First-principles data

YNi₂Zn₂ in I4/mmm, tetragonal by r2SCAN => average volume of yttrium atoms by Bader partitioning 15.4 Å3, average volume of nickel atoms by Bader partitioning 16.1 Å3, average volume of zinc atoms by Bader partitioning 15.6 Å3
Y₆PtP₂Se₃ in C2/m, monoclinic by r2SCAN => average volume of yttrium atoms by Bader partitioning 15.5 Å3, average volume of platinum atoms by Bader partitioning 34.6 Å3, average volume of phosphorus atoms by Bader partitioning 30.8 Å3, average volume of selenium atoms by Bader partitioning 32.3 Å3
CsThBr₅ in C2/c, monoclinic by r²SCAN+rVV10 => average volume of cesium atoms by Bader partitioning 40.3 Å3, average volume of thorium atoms by Bader partitioning 21.5 Å3, average volume of bromine atoms by Bader partitioning 41.3 Å3
Sc₆CuAg₅ in Immm, orthorhombic by r2SCAN => average volume of scandium atoms by Bader partitioning 12.1 Å3, average volume of copper atoms by Bader partitioning 24.2 Å3, average volume of silver atoms by Bader partitioning 27.3 Å3
Ti₂Pd₃Au in P4mm, tetragonal by r2SCAN => average volume of titanium atoms by Bader partitioning 9.6 Å3, average volume of palladium atoms by Bader partitioning 18.0 Å3, average volume of gold atoms by Bader partitioning 20.2 Å3
Chevrel phase CdMo₆S₈ by r2SCAN => average volume of cadmium atoms by Bader partitioning 19.3 Å3, average volume of molybdenum atoms by Bader partitioning 13.2 Å3, average volume of sulfur atoms by Bader partitioning 22.4 Å3
AgAuGa in P6̄m2, hexagonal by r2SCAN => average volume of silver atoms by Bader partitioning 16.7 Å3, average volume of gold atoms by Bader partitioning 20.3 Å3, average volume of gallium atoms by Bader partitioning 14.6 Å3
La₂CoCu₃ in Pmm2, orthorhombic by r2SCAN => average volume of lanthanum atoms by Bader partitioning 22.7 Å3, average volume of cobalt atoms by Bader partitioning 19.3 Å3, average volume of copper atoms by Bader partitioning 19.4 Å3
K3Tl2NpS6 in C2/m by r²SCAN+rVV10 => average volume of potassium atoms by Bader partitioning 20.8 Å3, average volume of thallium atoms by Bader partitioning 22.1 Å3, average volume of neptunium atoms by Bader partitioning 19.3 Å3, average volume of sulfur atoms by Bader partitioning 31.1 Å3
Sc₁₂Fe₆Sb in Im3̄, cubic by r2SCAN => average volume of scandium atoms by Bader partitioning 14.6 Å3, average volume of iron atoms by Bader partitioning 25.9 Å3, average volume of antimony atoms by Bader partitioning 41.8 Å3
Eu2ZnGa in Fm-3m by r2SCAN => average volume of europium atoms by Bader partitioning 22.1 Å3, average volume of zinc atoms by Bader partitioning 27.6 Å3, average volume of gallium atoms by Bader partitioning 31.9 Å3
Sc₄Ni₂CuGa in R3̄m, rhombohedral by r2SCAN => average volume of scandium atoms by Bader partitioning 11.3 Å3, average volume of nickel atoms by Bader partitioning 21.9 Å3, average volume of copper atoms by Bader partitioning 21.3 Å3, average volume of gallium atoms by Bader partitioning 23.3 Å3
Mg(NO₃)₃ in Cc, monoclinic by r2SCAN => average volume of magnesium atoms by Bader partitioning 4.8 Å3, average volume of nitrogen atoms by Bader partitioning 5.5 Å3, average volume of oxygen atoms by Bader partitioning 15.4 Å3
Au₈In in I4/mmm, tetragonal by r2SCAN => average volume of gold atoms by Bader partitioning 18.3 Å3, average volume of indium atoms by Bader partitioning 14.9 Å3
InTi₄Te₈ in R3m, rhombohedral by r²SCAN+rVV10 => average volume of indium atoms by Bader partitioning 23.7 Å3, average volume of titanium atoms by Bader partitioning 11.6 Å3, average volume of tellurium atoms by Bader partitioning 37.6 Å3
Y₃Ni₃Si in C2/m, monoclinic by r2SCAN => average volume of yttrium atoms by Bader partitioning 16.7 Å3, average volume of nickel atoms by Bader partitioning 21.7 Å3, average volume of silicon atoms by Bader partitioning 18.6 Å3
La5Rh2Ga in I4/mcm by r2SCAN => average volume of lanthanum atoms by Bader partitioning 26.2 Å3, average volume of rhodium atoms by Bader partitioning 28.1 Å3, average volume of gallium atoms by Bader partitioning 35.5 Å3
K₃GaF₆ in P2₁/c, monoclinic by r2SCAN => average volume of potassium atoms by Bader partitioning 19.4 Å3, average volume of gallium atoms by Bader partitioning 6.5 Å3, average volume of fluorine atoms by Bader partitioning 16.1 Å3
Ca₂LaZn₉ in R3̄m, rhombohedral by r2SCAN => average volume of calcium atoms by Bader partitioning 14.2 Å3, average volume of lanthanum atoms by Bader partitioning 23.3 Å3, average volume of zinc atoms by Bader partitioning 19.1 Å3
HoRh2B2C in I4/mmm by r2SCAN => average volume of holmium atoms by Bader partitioning 14.7 Å3, average volume of rhodium atoms by Bader partitioning 16.2 Å3, average volume of boron atoms by Bader partitioning 5.4 Å3, average volume of carbon atoms by Bader partitioning 15.0 Å3
Sc2FeSn6 in Cmmm by r2SCAN => average volume of scandium atoms by Bader partitioning 13.2 Å3, average volume of iron atoms by Bader partitioning 14.7 Å3, average volume of tin atoms by Bader partitioning 27.6 Å3
Nb₆C₂N in P3̄m1, trigonal by r2SCAN => average volume of niobium atoms by Bader partitioning 15.3 Å3, average volume of carbon atoms by Bader partitioning 11.2 Å3, average volume of nitrogen atoms by Bader partitioning 10.3 Å3
MgNb2Rh3Sb3 in Cc by r2SCAN => average volume of magnesium atoms by Bader partitioning 6.0 Å3, average volume of niobium atoms by Bader partitioning 15.3 Å3, average volume of rhodium atoms by Bader partitioning 21.6 Å3, average volume of antimony atoms by Bader partitioning 25.3 Å3
Mg₂Ni₁₂P₇ in P3̄, trigonal by r2SCAN => average volume of magnesium atoms by Bader partitioning 5.5 Å3, average volume of nickel atoms by Bader partitioning 10.9 Å3, average volume of phosphorus atoms by Bader partitioning 15.3 Å3
ThAsSe in P4/nmm, tetragonal by r2SCAN => average volume of thorium atoms by Bader partitioning 21.4 Å3, average volume of arsenic atoms by Bader partitioning 23.2 Å3, average volume of selenium atoms by Bader partitioning 28.7 Å3
Sn7GeO16 in Immm by r2SCAN => average volume of tin atoms by Bader partitioning 9.8 Å3, average volume of germanium atoms by Bader partitioning 6.5 Å3, average volume of oxygen atoms by Bader partitioning 12.9 Å3
SrAgMnCl₆ in P3̄1c, trigonal by r²SCAN+U+rVV10 => average volume of silver atoms by Bader partitioning 18.0 Å3, average volume of strontium atoms by Bader partitioning 18.9 Å3, average volume of manganese atoms by Bader partitioning 10.2 Å3, average volume of chlorine atoms by Bader partitioning 29.1 Å3
NaTeBr₄ in Cccm, orthorhombic by r²SCAN+rVV10 => average volume of sodium atoms by Bader partitioning 9.1 Å3, average volume of tellurium atoms by Bader partitioning 23.4 Å3, average volume of bromine atoms by Bader partitioning 38.5 Å3
CaLa₂SnN in P4/mmm, tetragonal by r²SCAN+rVV10 => average volume of calcium atoms by Bader partitioning 14.7 Å3, average volume of lanthanum atoms by Bader partitioning 24.2 Å3, average volume of tin atoms by Bader partitioning 47.4 Å3, average volume of nitrogen atoms by Bader partitioning 16.4 Å3
BaSn₂O₃ in C2, monoclinic by r2SCAN => average volume of barium atoms by Bader partitioning 26.3 Å3, average volume of tin atoms by Bader partitioning 26.8 Å3, average volume of oxygen atoms by Bader partitioning 15.9 Å3
La₅NiAg₂ in Pbam, orthorhombic by r2SCAN => average volume of lanthanum atoms by Bader partitioning 28.9 Å3, average volume of nickel atoms by Bader partitioning 26.6 Å3, average volume of silver atoms by Bader partitioning 35.8 Å3
SrNiPdSn₂ in I4̄m2, tetragonal by r2SCAN => average volume of strontium atoms by Bader partitioning 19.9 Å3, average volume of nickel atoms by Bader partitioning 18.3 Å3, average volume of palladium atoms by Bader partitioning 23.2 Å3, average volume of tin atoms by Bader partitioning 26.4 Å3